Computed values

orthorhombic Sb2Se3 in Pnma; DFT-r2SCAN; unit cell volume 586.0 Å³; number of formula units Z 4; volume per atom 29.30 Å³
sphene (CaTiSiO5) in No. 15; DFT-r2SCAN; unit cell volume (32 atoms) 368.0 Å³; volume per atom 11.50 Å³